Simulation summary

r2SCAN predicts that Sc3Fe4Ge4 in Immm has a mean Bader charge on scandium atoms of 1.55 e, a mean Bader charge on iron atoms of -0.04 e and a mean Bader charge on germanium atoms of -1.12 e. r2SCAN+U gives MgV₂O₄ in C2/c a mean Bader charge on magnesium atoms of 1.75 e, a mean Bader charge on vanadium atoms of 1.92 e and a mean Bader charge on oxygen atoms of -1.40 e. r2SCAN gives YAg6Si2 in P4/mmm a mean Bader charge on yttrium atoms of 1.74 e, a mean Bader charge on silver atoms of -0.15 e and a mean Bader charge on silicon atoms of -0.42 e. r2SCAN gives Na₂AgCuF₈ in P1̄ a mean Bader charge on sodium atoms of 0.91 e, a mean Bader charge on silver atoms of 1.54 e, a mean Bader charge on copper atoms of 1.61 e and a mean Bader charge on fluorine atoms of -0.62 e. r2SCAN gives AgSb₂S₄ in C2/c a mean Bader charge on silver atoms of 0.51 e, a mean Bader charge on antimony atoms of 1.37 e and a mean Bader charge on sulfur atoms of -0.81 e. r2SCAN+U predicts that MgMnV₄O₁₂ in P1 has a mean Bader charge on magnesium atoms of 1.77 e, a mean Bader charge on manganese atoms of 1.86 e, a mean Bader charge on vanadium atoms of 2.30 e and a mean Bader charge on oxygen atoms of -1.07 e. r2SCAN+rVV10 predicts that In₂Sn₃Cl₈ in C2/m has a mean Bader charge on indium atoms of 0.82 e, a mean Bader charge on tin atoms of 1.31 e and a mean Bader charge on chlorine atoms of -0.70 e. r2SCAN gives RbY(SeO₃)₂ in Pnma a mean Bader charge on rubidium atoms of 0.88 e, a mean Bader charge on yttrium atoms of 2.33 e, a mean Bader charge on selenium atoms of 2.07 e and a mean Bader charge on oxygen atoms of -1.22 e. r2SCAN predicts that Ca₂Y₃Sn₄ in P2₁/c has a mean Bader charge on calcium atoms of 1.38 e, a mean Bader charge on yttrium atoms of 1.54 e and a mean Bader charge on tin atoms of -1.85 e. r2SCAN+U predicts that Cd₅V₃O(PO₄)₆ in C2/c has a mean Bader charge on cadmium atoms of 1.45 e, a mean Bader charge on vanadium atoms of 2.09 e, a mean Bader charge on phosphorus atoms of 3.87 e and a mean Bader charge on oxygen atoms of -1.47 e. r2SCAN+rVV10 predicts that C₂₇H₂₄FeN₂ in P1 has a mean Bader charge on nitrogen atoms of -1.28 e, a mean Bader charge on hydrogen atoms of 0.06 e, a mean Bader charge on iron atoms of 0.83 e and a mean Bader charge on carbon atoms of 0.01 e. r2SCAN+rVV10 predicts that Na₃Ce₂USe₆ in C2/m has a mean Bader charge on sodium atoms of 0.86 e, a mean Bader charge on cerium atoms of 1.78 e, a mean Bader charge on uranium atoms of 1.86 e and a mean Bader charge on selenium atoms of -1.33 e. r2SCAN predicts that Ca₅Mg₂Zn in Pbam has a mean Bader charge on calcium atoms of 1.16 e, a mean Bader charge on magnesium atoms of -1.78 e and a mean Bader charge on zinc atoms of -2.24 e. r2SCAN gives NbMn₂P₁₂ in C2/c a mean Bader charge on niobium atoms of 1.47 e, a mean Bader charge on manganese atoms of 0.55 e and a mean Bader charge on phosphorus atoms of -0.21 e. r2SCAN predicts that Nb₆VCr in I4/mmm has a mean Bader charge on niobium atoms of 0.03 e, a mean Bader charge on vanadium atoms of 0.20 e and a mean Bader charge on chromium atoms of -0.36 e. r2SCAN+U gives Na3MnF7 in Cm a mean Bader charge on sodium atoms of 0.91 e, a mean Bader charge on manganese atoms of 2.27 e and a mean Bader charge on fluorine atoms of -0.72 e.